- Ge2OF4 (Cc): r2SCAN and r2SCAN+rVV10 (remark: signs depend on the cell's orientation) r31 Pockels coefficient -2.42 pm/V, r23 Pockels coefficient 1.76 pm/V, r21 Pockels coefficient 1.36 pm/V, r51 Pockels coefficient -0.29 pm/V
- C16H8F6 (C2/c): r2SCAN+rVV10 shifted to the HSE06 gap long-wavelength refractive index 1.78, optical dielectric constant 3.17, refractive index at a wavelength of 589 nm 1.84, zero-frequency electronic birefringence Δn(0) 0.474, birefringence value (Δn) at λ = 589 nm 0.542, Abbe number 17
- CaPtGa2 (Cmcm): DFT-r2SCAN average Ca vibrational frequency ω_av 175 cm-1, average Pt vibrational frequency ω_av 97 cm-1, average Ga vibrational frequency ω_av 141 cm-1
- K3LiHf2Te6 (C2/m): r2SCAN+rVV10 average atomic basin volume of potassium from Bader analysis 22.0 Å3, average atomic basin volume of lithium from Bader analysis 4.3 Å3, average atomic basin volume of hafnium from Bader analysis 15.2 Å3, average atomic basin volume of tellurium from Bader analysis 47.0 Å3
- Ta4OsSb4 (I4/m): r2SCAN+rVV10 net magnetization 0.00 Bohr magnetons per atom
- ThRh (Cmcm): DFT-r2SCAN ħω_max 19 meV
- Te2O5 (102) (P21), TeO termination above 3 O, from the bulk band edges: DFT-r2SCAN E_vac − E_VBM 7.30 eV
- baddeleyite-type TaON, oxygen vacancy defect: r2SCAN with HSE06 band edges (remark: further charges may be stable) emission FWHM at 300 K for hole capture in charge state +1 0.49 eV
- cubic BAs (F-43m), C on As's site next to a vacancy of As: DFT-HSE06 (remark: C_As–v_As(0) can rearrange into a lower defect) μ_spin(q = 0) 0 Bohr magnetons
- Ti2N (P-3m1), at the lattice parameters of Hf2N: DFT-PBEsol frequency of the lowest Γ-point optical mode (negative values denote imaginary frequencies) 192.9 cm-1
- CoGaGe (P4/nmm): DFT-r2SCAN Co RMS displacement per axis at 0 K 0.041 Å, Ga RMS displacement per axis at 0 K 0.041 Å, Ge RMS displacement per axis at 0 K 0.038 Å
- Zr3SnN2 (P63/mmc): DFT-r2SCAN closest Zr–N contact distance 2.28 Å, closest Zr–Sn contact distance 3.07 Å
- C32H34N4O6 (P-1): r2SCAN+rVV10 hole eff. mass (b direction) 8.4 m₀
- HgCdAs2P2 (Pc): r2SCAN+rVV10 cell volume per atom 24.8 Å^3/atom
- Cs2SeI4 (I4/mmm): PET-MAD-S 1.6 (machine-learned potential) frequency of the lowest Γ-point optical mode (negative values denote imaginary frequencies) 13.36 cm-1
- Cu3TaTe3Se (R3m): r2SCAN+rVV10 and r2SCAN average LO phonon energy 21 meV
- LaNiCuP2 (I-4m2): DFT-r2SCAN density of states at the Fermi energy 0.47 per eV per atom
- YAg2SbS4 (P2/m): r2SCAN + spin-orbit coupling (remark: The undoped crystal's own electrons and holes change the coefficient by 10 μV/K or more up to 10¹⁸ per cm³ at 600 K and up to 10¹⁹ at 900 K, and the second set's often at heavier doping and lower temperature too. Those values hang on the gap, and on giving electrons and holes the same relaxation time. r2SCAN usually makes a gap too narrow. HSE06 gives these bands a gap of 0.79 eV) intrinsic S(300 K) along the σ_max axis 506 μV K⁻¹, intrinsic S(600 K) along the σ_max axis 267 μV K⁻¹, intrinsic S(900 K) along the σ_max axis 161 μV K⁻¹, undoped Seebeck coefficient along the second-best conducting direction at 300 K -689 μV K⁻¹, undoped Seebeck coefficient along the second-best conducting direction at 600 K -302 μV K⁻¹, undoped Seebeck coefficient along the second-best conducting direction at 900 K -174 μV K⁻¹
- Ba2NiPt3Sb4 (P-4m2): DFT-r2SCAN 5s orbital population per Sb atom (occupied states) 1.7, centroid of the occupied Sb 5s PDOS (E_F = 0) -9.76 eV, 5p orbital population per Sb atom (occupied states) 3.7, centroid of the occupied Sb 5p PDOS (E_F = 0) -3.57 eV
- V12Au3Al (Pmmm): DFT-r2SCAN plasma energy ħω_p 1.50 eV, Fermi velocity v_F (rms) 1.12 ×10⁵ m/s, figure of merit ρ_0λ 27.2 ×10⁻¹⁶ Ω m², smallest principal plasma frequency 1.24 eV, highest plasma frequency ω_p in any direction 1.62 eV, ρ_0λ along the best axis 23.5 ×10⁻¹⁶ Ω m²
- LiYSiO4 (P21/c), positive charge carriers (holes): r2SCAN + spin-orbit coupling maximum PF/τ at 300 K 5.8 ×10¹⁰ W/(m K² s), maximum PF/τ at 600 K 10 ×10¹⁰ W/(m K² s), maximum PF/τ at 900 K 13 ×10¹⁰ W/(m K² s)
- amorphous Si0.5La0.33Ti0.17O1.835: r2SCAN+rVV10 (remark: a learned potential made the glass) harmonic phonon specific heat at 100 K 0.210 kJ/(kg K), harmonic phonon specific heat at 150 K 0.309 kJ/(kg K), harmonic phonon specific heat at 200 K 0.386 kJ/(kg K), harmonic phonon specific heat at 250 K 0.447 kJ/(kg K), harmonic phonon specific heat at 300 K 0.496 kJ/(kg K), harmonic phonon specific heat at 400 K 0.565 kJ/(kg K)
- Ag2MgGeS4 (I-42m), temperature: 900, bands: hse06, carriers: holes, doping: 19: r2SCAN's bands fitted to HSE06's (with spin-orbit coupling) E_g used (HSE06+SOC) 1.99 eV
- Mo3S3Se2Te (P3m1), under uniaxial strain of +1.6% in the [1-100] direction: HSE06+D3(BJ) computed energy band gap 0.00 eV